Simulation summary

| Formula | Symmetry | Theory | Remark | Total spin moment per formula unit [μB] |
|---|---|---|---|---|
| ZnTi₆N₄ | Cmcm, No. 63 | r2SCAN | - | 0.00 |
| Co₃GaGe₂ | P6/mmm, No. 191 | MS-B86bl | other calculations of this phase find no net moment | 0.96 |
| KBa₂ScTe₄ | Cmmm, No. 65 | r2SCAN | - | 0.00 |
| beta-Al2TiO5 | Cmcm | r2SCAN+U | - | 0.00 |